First-principles data

[r2SCAN] orthorhombic Sr-Ca-Ga compound Sr2CaGa8 (Immm): transport spin polarization (negative if minority spins dominate) = 0.00 %, smallest principal plasma frequency = 1.74 eV, intraband plasma frequency maximised over crystal directions = 4.60 eV, ρ0λ = 23.8 10⁻¹⁶ Ω m², resistivity–mean free path product along the most favorable axis = 16.7 10⁻¹⁶ Ω m², resistivity scaling figure of merit ρ0 × λ (worst axis) = 87.6 10⁻¹⁶ Ω m²
[r2SCAN] orthorhombic copper aluminum silicide Cu3Al4Si4 (Ibam): transport spin polarization (negative if minority spins dominate) = 0.00 %, smallest principal plasma frequency = 2.88 eV, intraband plasma frequency maximised over crystal directions = 5.88 eV, ρ0λ = 18.2 10⁻¹⁶ Ω m², resistivity–mean free path product along the most favorable axis = 11.5 10⁻¹⁶ Ω m², resistivity scaling figure of merit ρ0 × λ (worst axis) = 36.1 10⁻¹⁶ Ω m²
[r2SCAN] orthorhombic rhodium germanide Rh2Ge (Pnma): transport spin polarization (negative if minority spins dominate) = 0.00 %, smallest principal plasma frequency = 2.76 eV, intraband plasma frequency maximised over crystal directions = 3.21 eV, ρ0λ = 14.9 10⁻¹⁶ Ω m², resistivity–mean free path product along the most favorable axis = 12.9 10⁻¹⁶ Ω m², resistivity scaling figure of merit ρ0 × λ (worst axis) = 16.2 10⁻¹⁶ Ω m²
[r2SCAN] GdCo2Si2 (I4/mmm): transport spin polarization (negative if minority spins dominate) = 0.00 %, smallest principal plasma frequency = 3.10 eV, intraband plasma frequency maximised over crystal directions = 3.17 eV, ρ0λ = 20.1 10⁻¹⁶ Ω m², resistivity–mean free path product along the most favorable axis = 19.2 10⁻¹⁶ Ω m², resistivity scaling figure of merit ρ0 × λ (worst axis) = 22.4 10⁻¹⁶ Ω m²
[r2SCAN] hexagonal strontium zinc germanide SrZn4Ge (P-6m2): transport spin polarization (negative if minority spins dominate) = 0.00 %, smallest principal plasma frequency = 4.99 eV, intraband plasma frequency maximised over crystal directions = 6.13 eV, ρ0λ = 15.4 10⁻¹⁶ Ω m², resistivity–mean free path product along the most favorable axis = 12.9 10⁻¹⁶ Ω m², resistivity scaling figure of merit ρ0 × λ (worst axis) = 17.1 10⁻¹⁶ Ω m²